First-principles data

formula & symmetry & method & effective density of states in the valence band at 300 K [cm⁻³] & energy offset ΔE to the next same-spin valence band [eV] & separation of the valence-band edges of the two spin channels [eV] \\
\hline
KMo$_{3}$O$_{6}$(PO$_{4}$)$_{2}$ & #11 & r2SCAN+U & 5.3e+20 & 0.00 & 1.14 \\
Fe$_{6}$OF$_{11}$ & #38 & r2SCAN+U & 8.7e+20 & 0.27 & 0.19 \\